According to LAK, BaLaPSe (#160) has a directional harmonic mean hole mass ⟨1/m_h*⟩⁻¹ of 0.720 m₀. According to vdW-DF2, SrNb2O6 (#162) (-2.4% (0001) biaxial strain, out-of-plane dimension fixed) (remark: doubtful) has a directional harmonic mean hole mass ⟨1/m_h*⟩⁻¹ of 3.617 m₀. At the r2SCAN+SOC level, Fr2TlInCl6 (Fm-3m) shows a directional harmonic mean hole mass ⟨1/m_h*⟩⁻¹ of 0.698 m₀. According to HSE06, Ba2GaSbO6 (#225) (remark: doubtful) has a directional harmonic mean hole mass ⟨1/m_h*⟩⁻¹ of 1.012 m₀. At the r2SCAN+D3(BJ) level, BiSb3P4Te4 (#1) shows a directional harmonic mean hole mass ⟨1/m_h*⟩⁻¹ of 0.442 m₀, an isotropic shear modulus μ (Hill approximation) of 9.66 GPa, a Hill Young's modulus E_H of 24.35 GPa and a VRH Poisson's ratio of 0.261. According to MN12-SX, CsLi2I3 (#115) (remark: doubtful) has a directional harmonic mean hole mass ⟨1/m_h*⟩⁻¹ of 1.626 m₀. According to rVV10, a free-standing 2D crystal of CaMgP2Se6 (#146) (2-layer slab) has a directional harmonic mean hole mass ⟨1/m_h*⟩⁻¹ of 0.841 m₀. According to r2SCAN, Sr2ScAuO6 (#225) (remark: doubtful) has a directional harmonic mean hole mass ⟨1/m_h*⟩⁻¹ of 2.258 m₀. At the LDA level, CaTlSeCl (#160) shows a directional harmonic mean hole mass ⟨1/m_h*⟩⁻¹ of 0.519 m₀, an isotropic shear modulus μ (Hill approximation) of 13.78 GPa, a Hill Young's modulus E_H of 35.66 GPa, an elastic stiffness coefficient c11 of 53.59 GPa and an elastic stiffness coefficient c12 of 20.69 GPa. According to r2SCAN, scheelite-type YVO4 (uniaxial [001] strain of -4.5%, laterally clamped) (remark: doubtful) has a directional harmonic mean hole mass ⟨1/m_h*⟩⁻¹ of 2.118 m₀. At the r2SCAN level, GeSi5 (#21) shows a directional harmonic mean hole mass ⟨1/m_h*⟩⁻¹ of 0.210 m₀. According to rVV10, SnZnO2 (#186) has a directional harmonic mean hole mass ⟨1/m_h*⟩⁻¹ of 0.763 m₀. At the r2SCAN+D3(BJ) level, AsOF (#9) (under 4 GPa pressure) (remark: doubtful) shows a directional harmonic mean hole mass ⟨1/m_h*⟩⁻¹ of 1.688 m₀. According to PBEsol, Zn2SiO4 (#122) (ε_[001] = -2%, uniaxial) (remark: doubtful) has a directional harmonic mean hole mass ⟨1/m_h*⟩⁻¹ of 2.684 m₀. At the r2SCAN+rVV10 level, Nb2O5 (P-1) (at 16 GPa) shows a directional harmonic mean hole mass ⟨1/m_h*⟩⁻¹ of 1.067 m₀. At the r2SCAN+D3(BJ) level, C4H6O2 (#43) (under 4 GPa pressure) (remark: doubtful) shows a directional harmonic mean hole mass ⟨1/m_h*⟩⁻¹ of 1.944 m₀. At the rSCAN level, RbTaN2 (#166) shows a directional harmonic mean hole mass ⟨1/m_h*⟩⁻¹ of 0.358 m₀. At the r2SCAN level, ZrSiC2 (#156) ((0001) plane strained biaxially by +0.75%) shows a directional harmonic mean hole mass ⟨1/m_h*⟩⁻¹ of 0.382 m₀, an E_strained − E_unstrained of 1.316 meV/atom and an average in-plane stress (tensile positive) of 2.128 GPa. According to MS-PBEl, K2TiWN4 (I-4) has a directional harmonic mean hole mass ⟨1/m_h*⟩⁻¹ of 0.868 m₀. At the optB88-vdW level, Sr2PBr (#141) shows a directional harmonic mean hole mass ⟨1/m_h*⟩⁻¹ of 0.676 m₀, an isotropic shear modulus μ (Hill approximation) of 23.22 GPa, a Hill Young's modulus E_H of 57.01 GPa, an elastic stiffness coefficient c11 of 92.05 GPa, an elastic stiffness coefficient c12 of 14.85 GPa and an elastic stiffness coefficient c13 of 13.83 GPa. According to r2SCAN, CdZn4S5 (#160) has a directional harmonic mean hole mass ⟨1/m_h*⟩⁻¹ of 0.560 m₀. At the r2SCAN level, Sr3PBr3 (#221) shows a directional harmonic mean hole mass ⟨1/m_h*⟩⁻¹ of 0.455 m₀. According to HLE17, Be2Sn2PAs3 (#5) has a directional harmonic mean hole mass ⟨1/m_h*⟩⁻¹ of 0.212 m₀. At the PBEsol level, ScSb2S4Br (#12) (remark: doubtful: it relaxed to a cell whose proportions differ from the given one's by over 8%) shows a directional harmonic mean hole mass ⟨1/m_h*⟩⁻¹ of 0.499 m₀, an isotropic shear modulus μ (Hill approximation) of 18.52 GPa, a Hill Young's modulus E_H of 45.34 GPa, a VRH Poisson's ratio of 0.224 and a longitudinal wave velocity of the polycrystalline aggregate of 3.409 km s⁻¹.